Computed values

At the r²SCAN level, MgHfPt$_{2}$Al$_{2}$ (space group P$\bar{3}$m1) shows an unscreened intraband plasma energy of 5.51 eV, a lowest principal unscreened plasma frequency of 5.36 eV, a lowest plasmon energy of 15.82 eV, a solar absorptance α$_{s}$ (opaque) of 39 %, a luminous transmittance T$_{lum}$ for a 10 nm thin film of 28 % and a spectral width of the indefinite-permittivity range of 0.00 eV.
According to r²SCAN, CaLaCu2 (space group Amm2) has an absorption cross section per unit volume of a small sphere in water from 400 to 700 nm of 32 μm²/μm³ and an absorption cross section per unit volume of a small sphere in water from 700 to 1350 nm of 5.4 μm²/μm³.